Calculated properties

Crystal	Symmetry	Case	Theory	Result
monoclinic AgBa₄Rh	C2/c, no. 15	-	r2SCAN+rVV10	resistivity–mean free path product along the worst axis 103 ×10⁻¹⁶ Ω m²
monoclinic silver antimony selenide (AgSbSe₂)	C2/c, no. 15	-	r2SCAN+rVV10	V_zz at the Sb nucleus -14.8 ×10²¹ V/m²; η_Q(Sb) 0.29; Sb quadrupolar coupling magnitude 195 MHz; highest ν_NQR(Sb) 57.4 MHz
Mg8RhIn5	I-4	-	r2SCAN meta-GGA	average Bader charge of Mg 1.42 e; average Bader charge of Rh -4.32 e; average Bader charge of In -1.41 e
rhombohedral MgO₆V₂Zr	R3, no. 146	Sn(V) (site 1 of 2), on 1 of 8 sublattice sites	HSE06 hybrid DFT	theoretical HOMO-LUMO gap 1.582 eV; total spin magnetic moment of the cell 15 Bohr magnetons; maximum local spin moment 2.259 Bohr magnetons
trigonal CuIn₂	P-3m1, no. 164	-	DFT-LDA	volume per atom 19.7 A^3/atom
Ti(SO4)2	R3	-	r2SCAN meta-GGA	3d-projected electron count per Ti site in the occupied bands 2.0; barycentre of the filled part of the Ti 3d band referenced to the valence band edge E_v -4.21 eV; 3p-projected electron count per S site in the occupied bands 1.2; barycentre of the filled part of the S 3p band referenced to the valence band edge E_v -6.13 eV; 2p-projected electron count per O site in the occupied bands 4.8; barycentre of the filled part of the O 2p band referenced to the valence band edge E_v -2.96 eV
K3YTa2O8	P-3m1	-	r2SCAN meta-GGA	nearest-neighbour Ta–O distance 1.80 Å; nearest-neighbour Y–O distance 2.25 Å; nearest-neighbour K–O distance 2.47 Å
Zr6CoAs2	P-62m	-	r2SCAN meta-GGA	heat of formation -0.78 eV/atom